DFT results

With DFT (r2SCAN), we obtain for spinel Rh₂MgO₄ a mass per unit volume of 6.26 g/cc, an energy relative to competing phases of -8 meV per atom and a crystal binding energy relative to isolated atoms of 4.92 eV per atom.

With DFT (r2SCAN), we obtain for Rh₂CoMn in Fm-3m, no. 225 a mass per unit volume of 9.91 g/cc, a crystal binding energy relative to isolated atoms of 4.87 eV per atom and a N(EF) of 0.882 per eV per atom.

With DFT (PBE), we obtain for BAlAsSb in Pmm2, no. 25 a mass per unit volume of 4.584 g/cc, a mean distance to the closest neighbouring atom of 2.311 Å, a lattice parameter a of 3.829 Å, a unit-cell parameter b of 3.883 Å, a unit-cell parameter c of 5.711 Å and an average distance from the B site to its 4 nearest neighbors of 2.280 Å.

With r2SCAN+rVV10, we obtain for manganese(II) carbodiimide in R-3m, no. 166 a mass per unit volume of 3.51 g/cc, an energy relative to competing phases of 8 meV per atom and a crystal binding energy relative to isolated atoms of 5.53 eV per atom.

Calculations on SnPdTm in P-62m, no. 189 with DFT (PBE) yield a mass per unit volume of 10.16 g/cc, an energy relative to competing phases of -96 meV per atom and a N(EF) of 0.41 per eV per atom.

Calculations on TcTiSb in I4/mmm, no. 139 with DFT (r2SCAN) yield a mass per unit volume of 7.90 g/cc, an energy relative to competing phases of 16 meV per atom, a crystal binding energy relative to isolated atoms of 4.94 eV per atom and a N(EF) of 0.54 per eV per atom.

With DFT (PBE), we obtain for VTaTiB₆ in R3m, no. 160 a mass per unit volume of 7.41 g/cc, an energy relative to competing phases of 15 meV per atom, a crystal binding energy relative to isolated atoms of 7.08 eV per atom and a N(EF) of 0.30 per eV per atom.

Calculations on LaBaF₅ in P4/mmm, no. 123 with DFT (r2SCAN) yield a mass per unit volume of 5.66 g/cc, an energy relative to competing phases of 29 meV per atom and a crystal binding energy relative to isolated atoms of 5.83 eV per atom.

With DFT (r2SCAN), we obtain for GaCuMg in Cmcm, no. 63 a mass per unit volume of 5.69 g/cc, a crystal binding energy relative to isolated atoms of 3.03 eV per atom and a N(EF) of 0.23 per eV per atom.

With DFT (r2SCAN), we obtain for lutetium hafnate in P1, no. 1 (non-spin-polarized) a mass per unit volume of 10.02 g/cc and a crystal binding energy relative to isolated atoms of 7.56 eV per atom. Experiment gives Lu2Hf2O7 (defect-fluorite, Fm-3m) a density of 9.95 g/cm³.

Calculations on S₂F₄O₂ in Cmm2, no. 35 with r2SCAN+D4 yield a mass per unit volume of 2.24 g/cc and an energy relative to competing phases of 189 meV per atom.

With DFT (r2SCAN), we obtain for strontium tungsten oxide in Cmcm, no. 63 a mass per unit volume of 5.56 g/cc, an energy relative to competing phases of 76 meV per atom and a crystal binding energy relative to isolated atoms of 6.33 eV per atom. Measurements on SrWO4 (scheelite, I41/a) find a density of 6.35 g/cm³ (calculated from X-ray cell).

With DFT (r2SCAN), we obtain for ZnPt₂Ti in Fm-3m, no. 225 a mass per unit volume of 13.98 g/cc, a crystal binding energy relative to isolated atoms of 5.20 eV per atom and a N(EF) of 0.59 per eV per atom.

With r2SCAN+rVV10, we obtain for Be₂V₂CN₂ in P-3m1, no. 164 a mass per unit volume of 4.89 g/cc, an energy relative to competing phases of 158 meV per atom, a crystal binding energy relative to isolated atoms of 5.93 eV per atom and a N(EF) of 0.21 per eV per atom.

With r2SCAN+U, we obtain for CuNi3O4 in Cmmm a mass per unit volume of 6.79 g/cc and an energy relative to competing phases of 45 meV per atom.

With DFT (r2SCAN), we obtain for PbZrO3 in R3c a mass per unit volume of 7.89 g/cc, an energy relative to competing phases of 33 meV per atom and a crystal binding energy relative to isolated atoms of 6.12 eV per atom. Experimentally, PbZrO3 (Pbam) has a density of 8.3 g/cm³.

Calculations on Na₄MgC₄N₄ in I4mm, no. 107 with DFT (r2SCAN) yield a mass per unit volume of 2.33 g/cc, an energy relative to competing phases of 91 meV per atom and a crystal binding energy relative to isolated atoms of 4.68 eV per atom.

Calculations on AgBS2 in I-42d with DFT (r2SCAN) yield a mass per unit volume of 4.70 g/cc.

With DFT (r2SCAN), we obtain for Rh₂LaB₂C in I4/mmm, no. 139 a mass per unit volume of 8.08 g/cc, an energy relative to competing phases of -19 meV per atom, a crystal binding energy relative to isolated atoms of 6.47 eV per atom and a N(EF) of 0.33 per eV per atom.

With DFT (PBEsol), we obtain for Tc₂CaP₂ in I4/mmm, no. 139 a mass per unit volume of 6.14 g/cc and a N(EF) of 0.69 per eV per atom.

With DFT (PBE), we obtain for Li₃TeI in R3m, no. 160 a mass per unit volume of 3.31 g/cc, an energy relative to competing phases of 28 meV per atom and a crystal binding energy relative to isolated atoms of 2.81 eV per atom.

With DFT (r2SCAN), we obtain for Zn₂CuRh in Fm-3m, no. 225 a mass per unit volume of 9.56 g/cc, a crystal binding energy relative to isolated atoms of 3.38 eV per atom and a N(EF) of 0.39 per eV per atom.

Calculations on In4AlN2As3 in R3m with DFT (PBE) yield a mass per unit volume of 5.456 g/cc, a mean distance to the closest neighbouring atom of 2.360 Å, a lattice parameter a of 3.938 Å, a unit-cell parameter c of 50.24 Å and an average distance from the N site to its 4 nearest neighbors of 2.293 Å.

Calculations on CrRbBr₃ in P2₁/c, no. 14 with r2SCAN+rVV10 yield a mass per unit volume of 4.22 g/cc and a crystal binding energy relative to isolated atoms of 3.22 eV per atom.